{"formula": "La4SnGeO", "sg": "Cmcm", "xc": "r²SCAN", "partial DOS of O 2p states at E_F per eV and O atom": 0.068}
{"formula": "tetragonal Zn2Rh5FeB2", "sg": "P4/mbm", "xc": "r²SCAN", "partial DOS of Fe 3d states at E_F per eV and Fe atom": 0.24, "partial DOS of Rh 4d states at E_F per eV and Rh atom": 0.33, "partial DOS of Zn 3d states at E_F per eV and Zn atom": 0.006, "partial DOS of B 2p states at E_F per eV and B atom": 0.12}
{"formula": "tetragonal Sn2Ti6O", "sg": "I4/mmm", "xc": "r²SCAN", "partial DOS of Ti 3d states at E_F per eV and Ti atom": 0.92, "partial DOS of Sn 5s states at E_F per eV and Sn atom": 0.010, "partial DOS of Sn 5p states at E_F per eV and Sn atom": 0.20, "partial DOS of O 2p states at E_F per eV and O atom": 0.088}
{"formula": "tetragonal Zn4CuPd15", "sg": "P4/mmm", "xc": "r²SCAN", "partial DOS of Pd 4d states at E_F per eV and Pd atom": 1.13, "partial DOS of Cu 3d states at E_F per eV and Cu atom": 0.16, "partial DOS of Zn 3d states at E_F per eV and Zn atom": 0.015}
{"formula": "AuIn6Sn2", "sg": "P-62m", "xc": "r²SCAN", "partial DOS of Au 5d states at E_F per eV and Au atom": 0.080, "partial DOS of In 5s states at E_F per eV and In atom": 0.14, "partial DOS of In 5p states at E_F per eV and In atom": 0.26, "partial DOS of Sn 5s states at E_F per eV and Sn atom": 0.077, "partial DOS of Sn 5p states at E_F per eV and Sn atom": 0.40}
{"formula": "ScZrFe", "sg": "C2/m", "xc": "r²SCAN", "partial DOS of Sc 3d states at E_F per eV and Sc atom": 0.65, "partial DOS of Zr 4d states at E_F per eV and Zr atom": 0.94, "partial DOS of Fe 3d states at E_F per eV and Fe atom": 0.47}
{"formula": "hexagonal RuHfSi", "sg": "P-62m", "xc": "r²SCAN", "partial DOS of Hf 5d states at E_F per eV and Hf atom": 0.41, "partial DOS of Ru 4d states at E_F per eV and Ru atom": 0.47, "partial DOS of Si 3p states at E_F per eV and Si atom": 0.19}
{"formula": "orthorhombic ZnFe6V5", "sg": "Immm", "xc": "r²SCAN", "partial DOS of V 3d states at E_F per eV and V atom": 0.74, "partial DOS of Fe 3d states at E_F per eV and Fe atom": 0.94, "partial DOS of Zn 3d states at E_F per eV and Zn atom": 0.027}
{"formula": "orthorhombic SnGaInAg", "sg": "Pmm2", "xc": "r²SCAN", "partial DOS of Ag 4d states at E_F per eV and Ag atom": 0.056, "partial DOS of In 5s states at E_F per eV and In atom": 0.095, "partial DOS of In 5p states at E_F per eV and In atom": 0.30, "partial DOS of Ga 4s states at E_F per eV and Ga atom": 0.11, "partial DOS of Ga 4p states at E_F per eV and Ga atom": 0.30, "partial DOS of Sn 5s states at E_F per eV and Sn atom": 0.070}
{"formula": "orthorhombic ZnCo2Mn", "sg": "Imm2", "xc": "r²SCAN", "partial DOS of Mn 3d states at E_F per eV and Mn atom": 0.22, "partial DOS of Co 3d states at E_F per eV and Co atom": 0.48, "partial DOS of Zn 3d states at E_F per eV and Zn atom": 0.013}
{"formula": "monoclinic Sn5Ga2Ba5", "sg": "C2/m", "xc": "r²SCAN", "partial DOS of Ba 5d states at E_F per eV and Ba atom": 0.31, "partial DOS of Ga 4s states at E_F per eV and Ga atom": 0.008, "partial DOS of Ga 4p states at E_F per eV and Ga atom": 0.24, "partial DOS of Sn 5s states at E_F per eV and Sn atom": 0.027, "partial DOS of Sn 5p states at E_F per eV and Sn atom": 0.41}
{"formula": "orthorhombic Sn3Ga2In3", "sg": "Immm", "xc": "r²SCAN", "partial DOS of In 5s states at E_F per eV and In atom": 0.15, "partial DOS of In 5p states at E_F per eV and In atom": 0.26, "partial DOS of Ga 4s states at E_F per eV and Ga atom": 0.11, "partial DOS of Ga 4p states at E_F per eV and Ga atom": 0.31, "partial DOS of Sn 5s states at E_F per eV and Sn atom": 0.086, "partial DOS of Sn 5p states at E_F per eV and Sn atom": 0.45}
{"formula": "cubic Ru2NbSc", "sg": "Fm-3m", "xc": "r²SCAN", "partial DOS of Sc 3d states at E_F per eV and Sc atom": 0.064, "partial DOS of Nb 4d states at E_F per eV and Nb atom": 0.14, "partial DOS of Ru 4d states at E_F per eV and Ru atom": 0.11}
{"formula": "tetragonal Au2CuTa", "sg": "P4mm", "xc": "r²SCAN", "partial DOS of Ta 5d states at E_F per eV and Ta atom": 1.32, "partial DOS of Cu 3d states at E_F per eV and Cu atom": 0.19, "partial DOS of Au 5d states at E_F per eV and Au atom": 0.13}
{"formula": "tetragonal RuZr3", "sg": "P4/mmm", "xc": "r²SCAN", "partial DOS of Zr 4d states at E_F per eV and Zr atom": 0.83, "partial DOS of Ru 4d states at E_F per eV and Ru atom": 0.43}
{"formula": "MnRhTeO6", "sg": "P-31c", "xc": "r²SCAN+U", "partial DOS of Mn 3d states at E_F per eV and Mn atom": 0.34, "partial DOS of Rh 4d states at E_F per eV and Rh atom": 1.32, "partial DOS of Te 5s states at E_F per eV and Te atom": 0.009, "partial DOS of Te 5p states at E_F per eV and Te atom": 0.034, "partial DOS of O 2p states at E_F per eV and O atom": 0.21}
{"formula": "Sc3As2Se", "sg": "Immm", "xc": "r²SCAN", "partial DOS of Sc 3d states at E_F per eV and Sc atom": 0.51, "partial DOS of As 4s states at E_F per eV and As atom": 0.002, "partial DOS of As 4p states at E_F per eV and As atom": 0.062, "partial DOS of Se 4p states at E_F per eV and Se atom": 0.052}
{"formula": "tetragonal PdRhSb", "sg": "P4/nmm", "xc": "r²SCAN", "partial DOS of Rh 4d states at E_F per eV and Rh atom": 0.16, "partial DOS of Pd 4d states at E_F per eV and Pd atom": 0.13, "partial DOS of Sb 5s states at E_F per eV and Sb atom": 0.023, "partial DOS of Sb 5p states at E_F per eV and Sb atom": 0.13}
{"formula": "hexagonal Mo3InSe3", "sg": "P63/m", "xc": "r²SCAN+rVV10", "partial DOS of In 5s states at E_F per eV and In atom": 0.00, "partial DOS of In 5p states at E_F per eV and In atom": 0.005, "partial DOS of Mo 4d states at E_F per eV and Mo atom": 0.029, "partial DOS of Se 4p states at E_F per eV and Se atom": 0.004}
{"formula": "tetragonal Ir3NiTi4", "sg": "I4/mmm", "xc": "r²SCAN", "partial DOS of Ti 3d states at E_F per eV and Ti atom": 1.34, "partial DOS of Ni 3d states at E_F per eV and Ni atom": 0.82, "partial DOS of Ir 5d states at E_F per eV and Ir atom": 0.46}
{"formula": "orthorhombic GaNi14Co", "sg": "Amm2", "xc": "r²SCAN", "partial DOS of Co 3d states at E_F per eV and Co atom": 1.20, "partial DOS of Ni 3d states at E_F per eV and Ni atom": 1.07, "partial DOS of Ga 4s states at E_F per eV and Ga atom": 0.10, "partial DOS of Ga 4p states at E_F per eV and Ga atom": 0.21}
{"formula": "orthorhombic Pd4NiFe", "sg": "Cmmm", "xc": "r²SCAN", "partial DOS of Fe 3d states at E_F per eV and Fe atom": 0.39, "partial DOS of Ni 3d states at E_F per eV and Ni atom": 1.02, "partial DOS of Pd 4d states at E_F per eV and Pd atom": 0.40}
{"formula": "rhombohedral Y8NTe4Se3", "sg": "R-3m", "xc": "r²SCAN+rVV10", "partial DOS of Y 4d states at E_F per eV and Y atom": 0.63, "partial DOS of N 2p states at E_F per eV and N atom": 0.043, "partial DOS of Te 5s states at E_F per eV and Te atom": 0.005, "partial DOS of Te 5p states at E_F per eV and Te atom": 0.099, "partial DOS of Se 4p states at E_F per eV and Se atom": 0.044}
{"formula": "orthorhombic SnY4Te2S", "sg": "Imma", "xc": "r²SCAN+rVV10", "partial DOS of Y 4d states at E_F per eV and Y atom": 0.61, "partial DOS of Sn 5s states at E_F per eV and Sn atom": 0.004, "partial DOS of Sn 5p states at E_F per eV and Sn atom": 0.14, "partial DOS of Te 5s states at E_F per eV and Te atom": 0.006, "partial DOS of Te 5p states at E_F per eV and Te atom": 0.083, "partial DOS of S 3p states at E_F per eV and S atom": 0.043}
{"formula": "monoclinic Au11Mn3", "sg": "C2/m", "xc": "r²SCAN", "partial DOS of Mn 3d states at E_F per eV and Mn atom": 0.27, "partial DOS of Au 5d states at E_F per eV and Au atom": 0.065}
{"formula": "cubic Mn2Ho", "sg": "Fd-3m", "xc": "r²SCAN", "partial DOS of Ho 5d states at E_F per eV and Ho atom": 0.60, "partial DOS of Mn 3d states at E_F per eV and Mn atom": 0.46}
{"formula": "monoclinic AlGa5Ag6", "sg": "C2/m", "xc": "r²SCAN", "partial DOS of Ag 4d states at E_F per eV and Ag atom": 0.062, "partial DOS of Ga 4s states at E_F per eV and Ga atom": 0.11, "partial DOS of Ga 4p states at E_F per eV and Ga atom": 0.34, "partial DOS of Al 3p states at E_F per eV and Al atom": 0.33}
{"formula": "orthorhombic AlPd6Fe2", "sg": "Fmmm", "xc": "r²SCAN", "partial DOS of Fe 3d states at E_F per eV and Fe atom": 0.74, "partial DOS of Pd 4d states at E_F per eV and Pd atom": 0.25, "partial DOS of Al 3p states at E_F per eV and Al atom": 0.30}
{"formula": "B1 NdTe", "xc": "r²SCAN+rVV10", "partial DOS of Nd 5d states at E_F per eV and Nd atom": 0.92, "partial DOS of Te 5s states at E_F per eV and Te atom": 0.008, "partial DOS of Te 5p states at E_F per eV and Te atom": 0.089}
{"formula": "tetragonal Sn3GeTe4", "sg": "P4/mmm", "xc": "r²SCAN+rVV10", "partial DOS of Sn 5s states at E_F per eV and Sn atom": 0.00, "partial DOS of Sn 5p states at E_F per eV and Sn atom": 0.005, "partial DOS of Ge 4s states at E_F per eV and Ge atom": 0.00, "partial DOS of Ge 4p states at E_F per eV and Ge atom": 0.037, "partial DOS of Te 5s states at E_F per eV and Te atom": 0.00, "partial DOS of Te 5p states at E_F per eV and Te atom": 0.001}
{"formula": "tetragonal CuMg5", "sg": "P4/mmm", "xc": "r²SCAN", "partial DOS of Cu 3d states at E_F per eV and Cu atom": 0.055}
{"formula": "orthorhombic AuSr3Si2", "sg": "Pnma", "xc": "r²SCAN", "partial DOS of Sr 4d states at E_F per eV and Sr atom": 0.29, "partial DOS of Au 5d states at E_F per eV and Au atom": 0.18, "partial DOS of Si 3p states at E_F per eV and Si atom": 0.88}